{"compound": "AgCa", "space_group": "No. 63", "method": "r²SCAN", "theoretical Eg [eV]": 0.00}
{"compound": "Chevrel-phase Mo6PuSe8", "space_group": "No. 148", "method": "r²SCAN", "theoretical Eg [eV]": 0.00}
{"compound": "Ga3Au4MgCa2", "space_group": "No. 115", "method": "HSE", "theoretical Eg [eV]": 0.00}
{"compound": "ZrHfSr2O6", "space_group": "No. 83", "method": "DD-r2SCANH", "theoretical Eg [eV]": 5.92}
{"compound": "double perovskite OsNiLa2O6", "method": "r²SCAN", "theoretical Eg [eV]": 0.37}
{"compound": "HfYSb", "space_group": "No. 129", "method": "optB86b-vdW", "theoretical Eg [eV]": 0.00}
{"compound": "GaAu6Pd", "space_group": "No. 139", "method": "r²SCAN", "theoretical Eg [eV]": 0.00}
{"compound": "cubic CsClO4", "space_group": "No. 216", "method": "HSE", "theoretical Eg [eV]": 7.39}
{"compound": "beta-SeCl4", "method": "revTPSS", "remark": "it relaxed far from the starting structure", "theoretical Eg [eV]": 3.34}
{"compound": "Al2FeO4", "space_group": "No. 141", "method": "GW (G0W0 from r2SCAN)", "theoretical Eg [eV]": 3.35}
{"compound": "GeSbTe", "space_group": "P3m1", "method": "HSEsol", "remark": "without spin-orbit coupling", "theoretical Eg [eV]": 0.19}
{"compound": "CdHg3STe3", "space_group": "Amm2", "system": "+1.6% biaxial strain in the (001) plane, other dimensions held", "method": "HISS", "theoretical Eg [eV]": 0.43}
{"compound": "AuRbCsAs", "space_group": "No. 40", "method": "HSE", "theoretical Eg [eV]": 1.60}
{"compound": "TlFe2Se3", "space_group": "No. 63", "system": "constrained to the Fe2TlS3 lattice", "method": "GGA-PBEsol", "theoretical Eg [eV]": 0.00}
{"compound": "IrW", "system": "(110)-oriented film, slab thickness ca. 8 Å, Miller indices {100} in the underlying cubic lattice, Pt substitution at the outermost Ir positions", "method": "HSE12", "theoretical Eg [eV]": 0.00}
{"compound": "Ni2Sn3", "system": "(0001) film, about 11 Å thick, with Au for the outermost Ni", "method": "HSE", "theoretical Eg [eV]": 0.00}